compound & symmetry & functional & remark & result \\
\hline
Sn₂Cs₂Sb₂Te & C2/m, No. 12 & r²SCAN+rVV10 & - & V/N 43.7 Å3/atom \\
Ru₂MnAs & Fm3̄m, No. 225 & DFT-PBEsol & - & lowest ω_opt(Γ) (< 0 if imaginary) 183.2 cm-1 \\
Ag₃P₁₁ & Cm, No. 8 & DFT-r2SCAN & signs depend on the cell's orientation & clamped-ion electro-optic coefficient r42 1.45 pm/V; clamped-ion electro-optic coefficient r23 1.36 pm/V; clamped-ion electro-optic coefficient r33 -1.34 pm/V; clamped-ion electro-optic coefficient r62 -0.34 pm/V; clamped-ion electro-optic coefficient r21 -0.34 pm/V; clamped-ion electro-optic coefficient r11 -0.43 pm/V \\
ZnAg₇Mg₂Sb₂ & Cmmm, No. 65 & DFT-r2SCAN & - & total DOS at the Fermi energy calculated with SOC 0.31 per eV per atom \\